First-principles data

Q: What does r²SCAN+rVV10 give for GeAsSe [No. 52]?
A: The density is 4.88 g/cm³, the energy above competing phases is -23 meV/atom and the cohesive energy is 3.48 eV/atom.
Measurements on it find a density of 5.03 g/cm³ (X-ray density, X-ray diffraction).

Task: estimate the r2SCAN meta-GGA result for Li12Mg3Si4 [No. 220].
Answer: density 1.47 g/cm³, cohesive energy 2.49 eV/atom and states at Fermi level 0.084 per eV per atom

Task: estimate the r²SCAN+rVV10 result for NbTe3 [P21/m].
Answer: density 7.22 g/cm³

Q: What does r2SCAN meta-GGA give for TiWAl [No. 194]?
A: The density is 9.221 g/cm³, the mean distance to the nearest neighbour is 2.618 Å, the lattice constant a is 4.485 Å, the lattice constant c is 5.348 Å and the mean distance from the W site to its 14 nearest neighbours is 2.880 Å.

Task: estimate the r2SCAN meta-GGA result for Ac2Po3S2 [No. 63].
Answer: density 8.33 g/cm³, cohesive energy 4.37 eV/atom and states at Fermi level 0.18 per eV per atom

Task: estimate the r2SCAN meta-GGA result for BiGa2O6 [No. 136].
Answer: density 7.26 g/cm³, energy above competing phases 193 meV/atom, cohesive energy 4.12 eV/atom and states at Fermi level 0.50 per eV per atom

Q: What does r2SCAN meta-GGA give for AlBO3 [C2/m]?
A: The density is 3.79 g/cm³, the energy above competing phases is 82 meV/atom and the cohesive energy is 6.54 eV/atom.

Task: estimate the r²SCAN+rVV10 result for PrCdPSe [No. 156].
Answer: density 5.57 g/cm³ and energy above competing phases 43 meV/atom

Q: What does r2SCAN meta-GGA give for Be3CoS4 [No. 121]?
A: The density is 2.88 g/cm³, the energy above competing phases is 39 meV/atom and the cohesive energy is 4.50 eV/atom.

Q: What does r2SCAN meta-GGA give for Na2Pt3Al9 [No. 63]?
A: The density is 6.18 g/cm³, the energy above competing phases is -31 meV/atom, the cohesive energy is 4.36 eV/atom and the states at Fermi level is 0.27 per eV per atom.

Task: estimate the vdW-DF3-opt2 result for Nb3W2Mo4 [P-3m1].
Answer: density 11.70 g/cm³, energy above competing phases 7 meV/atom and states at Fermi level 0.51 per eV per atom

Q: What does r2SCAN meta-GGA give for LiNO3 [R-3c]?
A: The density is 2.42 g/cm³, the energy above competing phases is -268 meV/atom and the cohesive energy is 4.01 eV/atom.
Measurements on it find a density of 2.4 g/cm³ (298 K).

Q: What does r²SCAN+rVV10 give for a-Ge39Se61 (remark: a learned potential made the glass)?
A: The density is 4.45 g/cm³.

Q: What does r2SCAN meta-GGA give for LuCoGe2 [No. 63]?
A: The density is 9.32 g/cm³.

Task: estimate the r2SCAN meta-GGA result for Mg3Hf2TiPt6 [No. 139].
Answer: density 13.80 g/cm³, energy above competing phases 20 meV/atom, cohesive energy 5.73 eV/atom and states at Fermi level 0.53 per eV per atom

Q: What does r²SCAN+rVV10 give for Si3B4O12 [No. 1]?
A: The density is 2.29 g/cm³ and the cohesive energy is 6.61 eV/atom.

Q: What does r2SCAN meta-GGA give for AgRhS2 [No. 160]?
A: The density is 6.28 g/cm³, the energy above competing phases is 38 meV/atom and the cohesive energy is 3.98 eV/atom.

Task: estimate the r2SCAN meta-GGA result for Pd12AuIn3 [No. 123].
Answer: density 11.85 g/cm³, mean distance to the nearest neighbour 2.812 Å, lattice constant a 4.011 Å, lattice constant c 15.84 Å and mean distance from the In site to its 12 nearest neighbours 2.826 Å

Q: What does r2SCAN meta-GGA give for NaBa3RhO6 [No. 167]?
A: The density is 6.00 g/cm³.

Q: What does r2SCAN meta-GGA give for Cu6MnHfSb6F42 [No. 148]?
A: The density is 4.18 g/cm³, the energy above competing phases is 65 meV/atom and the cohesive energy is 3.90 eV/atom.

Task: estimate the r2SCAN meta-GGA result for K2SrLa3Ca6 [No. 107].
Answer: density 2.402 g/cm³, mean distance to the nearest neighbour 3.842 Å, lattice constant a 6.031 Å, lattice constant c 31.28 Å and mean distance from K to its 14 nearest neighbours 4.547 Å

Q: What does r2SCAN meta-GGA give for CaSc2O4 [No. 62]?
A: The density is 3.92 g/cm³, the energy above competing phases is -17 meV/atom and the cohesive energy is 6.76 eV/atom.
As measured, it has a density of 3.89 g/cm³.

Q: What does r2SCAN meta-GGA give for TlPb2InSe4 [No. 65]?
A: The density is 7.65 g/cm³, the energy above competing phases is 31 meV/atom and the cohesive energy is 3.17 eV/atom.

Q: What does DFT (PBEsol) give for Ti8Fe3Ni [No. 89]?
A: The density is 5.813 g/cm³, the mean distance to the nearest neighbour is 2.477 Å, the lattice constant a is 5.779 Å, the lattice constant c is 5.211 Å and the mean distance from the Ti site to its 4 nearest neighbours is 2.498 Å.

Q: What does r2SCAN meta-GGA give for Co82Si6B12 metallic glass (remark: a learned potential made the glass)?
A: The density is 8.298 g/cm³, the mean coordination is 12.175, the mean bond length is 2.438 Å and the formation energy is 0.027 eV/atom.

Task: estimate the r2SCAN meta-GGA result for SnPbGe3Si3 [No. 6].
Answer: density 5.193 g/cm³, mean distance to the nearest neighbour 2.490 Å, lattice constant a 7.190 Å, lattice constant b 4.135 Å, lattice constant c 7.193 Å and β of the conventional cell 110.1 °

Task: estimate the r2SCAN meta-GGA result for TiNiRuPt [Pmmm].
Answer: density 12.4 g/cm³

Task: estimate the r²SCAN+U result for V3O7 [C2/c].
Answer: density 3.59 g/cm³ and energy above competing phases -1 meV/atom
Experimentally, V3O7 (C2/c) has a density of 3.46 g/cm³ (single crystal, macroscopic density).

Q: What does a learned potential give for amorphous Al56Mg25Si11Ti8 oxide?
A: The density is 2.896 g/cm³, the number density is 83.445 atoms/nm³ and the mean coordination of the cations is 4.506.

Task: estimate the r²SCAN+rVV10 result for TaIr [No. 51].
Answer: density 19.60 g/cm³, cohesive energy 8.58 eV/atom and states at Fermi level 0.805 per eV per atom

Task: estimate the r2SCAN meta-GGA result for La3CuGe [No. 12].
Answer: density 6.27 g/cm³

Task: estimate the r²SCAN+rVV10 result for amorphous Al36La32Si32 oxynitride with 32% N (remark: a learned potential made the glass).
Answer: density 4.325 g/cm³, Young's modulus 109.980 GPa, mean coordination of the cations 4.988, mean bond length 2.105 Å and formation energy -2.704 eV/atom